DFT results

Formula & Symmetry & Case & Functional & Remark & Result \\
\hline
Zr3WN6 & Cmc21 & Mo substituting for W, 1 in 4 & r²SCAN & doubtful & substitution energy 0.41 eV \\
CaZrO$_3$/La$_{0.5}$Y$_{0.5}$ScO$_3$ heterojunction, strained to PrScO$_3$ (001) & - & - & a dielectric-dependent hybrid with spin–orbit coupling & this method failed a lab check: barrier for electrons & conduction-band edge of La$_{0.5}$Y$_{0.5}$ScO$_3$ above that of CaZrO$_3$ 0.636 eV \\
Cs3Br3F & C2/m & - & HSE & - & calculated band gap E$_g$ 2.33 eV \\
C$_6$H$_4$N$_2$O & P2$_1$/c, #14 & - & r2SCAN+rVV10 & - & average Bader charge of C 0.32 e; average Bader charge of H 0.16 e; average Bader charge of O -0.61 e; average Bader charge of N -0.97 e \\
C$_{10}$H$_9$AgF$_3$N$_3$O$_3$S & P$\bar{1}$, #2 & - & r2SCAN+rVV10 shifted to the HSE06 gap & - & photon energy hν at the 1 per micron onset of direct absorption 5.20 eV; calculated excess of the optical onset over the energy gap 0.42 eV; photon energy hν at the 10 per micron onset of direct absorption 5.62 eV; direct optical absorption coefficient α at λ = 589 nm 0.00 per μm; ideal solar cell efficiency for a 0.5 μm thick absorber with direct absorption only 0.0 % \\
K$_2$MgSnTe$_4$ & I$\bar{4}$2m, #121 & at a temperature of 300 K & r2SCAN+rVV10 & - & κ$_{ph}$ ∥ a 0.90 W/m·K; lattice thermal conductivity κ$_l$ in the b direction 0.90 W/m·K; lattice thermal conductivity along the c axis 2.0 W/m·K \\
ZrTi$_2$RuN$_4$ & R3m, #160 & - & GGA-PBEsol & - & average DOS within approximately ±0.2 eV of the Fermi level 0.251 states/eV per atom; shear modulus (VRH average) 147.6 GPa; VRH-averaged elastic modulus E 376.9 GPa; stiffness matrix element C11 528.4 GPa; stiffness matrix element C12 190.5 GPa; stiffness matrix element C13 208.3 GPa \\
Tl$_2$CuSnS$_4$ & I$\bar{4}$, #82 & - & r2SCAN+rVV10 shifted to the HSE06 gap & - & calculated excess of the optical onset over the energy gap 0.12 eV; photon energy hν at the 10 per micron onset of direct absorption 1.27 eV; direct optical absorption coefficient α at λ = 589 nm 15 per μm; ideal solar cell efficiency for a 0.5 μm thick absorber with direct absorption only 29.0 % \\
Sr$_2$PdPt$_3$Ge$_4$ & P$\bar{4}$m2, #115 & - & r²SCAN & - & unscreened Drude ħω_p 4.62 eV; minimum unscreened plasma energy over polarizations 2.83 eV; lowest volume plasmon energy E$_p$ 13.22 eV; plasmonic FOM (−Re ε/Im ε) at 633 nm 0.90; solar absorptivity of the opaque material 35 %; daylight transmission at 10 nm thickness 40 % \\
InBi$_3$STe$_5$ & Cm, #8 & - & r²SCAN & - & calculated band gap E$_g$ 1.15 eV \\
Y$_4$Cu$_2$AuSb$_8$ & I$\bar{4}$2m, #121 & - & r²SCAN & metallic, and in good metals electrons carry most of the heat & longitudinal speed of sound 3.84 km s⁻¹; shear wave velocity 1.93 km s⁻¹; Debye velocity 2.16 km s⁻¹; characteristic Debye temperature Θ 222 K; minimum phonon thermal conductivity 0.51 W/m·K \\
amorphous C52Si34H14 at 2.204 g/cm³ & - & - & r2SCAN+rVV10 & a learned potential made the glass & specific heat capacity in the harmonic approximation at 100 K 0.178 kJ/(kg K); specific heat capacity in the harmonic approximation at 150 K 0.351 kJ/(kg K); specific heat capacity in the harmonic approximation at 200 K 0.521 kJ/(kg K); specific heat capacity in the harmonic approximation at 250 K 0.674 kJ/(kg K); specific heat capacity in the harmonic approximation at 300 K 0.805 kJ/(kg K); specific heat capacity in the harmonic approximation at 400 K 1.00 kJ/(kg K) \\
BaTaSe$_3$ & P6$_3$/mmc, #194 & negative charge carriers (e⁻) & r2SCAN with spin–orbit coupling & The undoped crystal's own electrons and holes change the coefficient by 10 μV/K or more up to 10²¹ per cm³ at 300 K, up to 10²¹ at 600 K and up to 10²¹ at 900 K, and the second set's often at heavier doping and lower temperature too. Those values, of which some even have their sign reversed, hang on the overlap, and on giving electrons and holes the same relaxation time. r2SCAN can close a real gap & thermoelectric power (TEP) at 600 K with doping of 1e+18 per cubic centimetre 4 uV/K; thermoelectric power (TEP) at 600 K with doping of 1e+19 per cubic centimetre 5 uV/K; thermoelectric power (TEP) at 600 K with doping of 1e+20 per cubic centimetre 6 uV/K; thermoelectric power (TEP) at 600 K with doping of 1e+21 per cubic centimetre 12 uV/K \\
Ca$_2$RhPt$_3$Ge$_4$ & P$\bar{4}$m2, #115 & - & r²SCAN & - & B$_0$ 126 GPa \\
PdPtCuGa & Pmmm, #47 & - & r²SCAN & - & ρ × λ (worst axis) 29.3 ×10⁻¹⁶ Ω m² \\
Nb2Mn3Pt & R-3m & - & r²SCAN & - & average spin moment per Mn atom including induced moments 2.69 Bohr magnetons \\
I4$_1$/a CaMoO$_4$(101) covered by P6$_3$mc AlN(10$\bar{1}$0), coincidence cell 2 & - & - & r2SCAN+rVV10 & - & interfacial work of separation 1.29 J/m²; shortest nearest-neighbour distance across the interface 1.82 angstrom; interface dipole 1.97 eV \\
CuRu$_2$OI$_6$ & C2/m, #12 & - & r2SCAN+rVV10 & - & theoretical density 6.09 g/cm^3; energy above the lowest-energy combination of other phases 46 meV atom⁻¹; cohesive energy per atom 3.19 eV per atom; density of states at the Fermi level 0.53 per eV per atom \\
HfV6P4 & P-6m2 & - & r²SCAN & - & colour parameter L* 79; redness (a*) 0.00; b* 2; CIELAB chroma C* 2 \\
Pb$_2$CdS$_2$Se & Cm, #8 & - & r²SCAN & - & cell parameter a 17.72 angstrom; b 4.257 angstrom; lattice constant c 4.403 angstrom; theoretical density 6.883 g/cm^3; average nearest-neighbor distance ⟨d$_{NN}$⟩ 2.674 angstrom; lattice angle β of the conventional cell 103.4 ° \\
ZrCuAl & Imma & - & HSE & - & B$_0$ 121 GPa \\
Ge$_8$SSe$_6$Te & P1, #1 & - & HSE & doubtful & calculated widest band gap in the vicinity of the Fermi level 0.608 eV; calculated energy separation between the highest filled and lowest empty states 0.608 eV \\
Mg$_2$CdS$_3$ & Fdd2, #43 & Cd$_{Mg}$ defect, lattice site 8a (0 0 0.5), growth environment most favourable for its incorporation & r2SCAN with HSE06 band edges & - & formation energy (E$_F$ = E$_g$/2) -0.01 eV \\
Zr$_5$Sn$_3$B & P6$_3$/mcm, #193 & 119Sn Mössbauer spectrum & r²SCAN & - & tin isomer shift referenced to SnO$_2$ or CaSnO$_3$ 1.73 mm/s; electric quadrupole splitting at the tin nucleus 1.23 mm/s; Sn-site V$_{zz}$ -13.6 ×10²¹ V/m²; η$_Q$(Sn) 0.76 \\